DFT results

OFR2 gives Rb₂AsOF₅ (I4mm) a volume of the conventional unit cell (18 atoms) of 303.5 Å³. PET-OMat-S (machine-learned potential) predicts that K2CdO2 (Pbcn) has a conventional cell volume (Z = 4) of 401.2 Å³.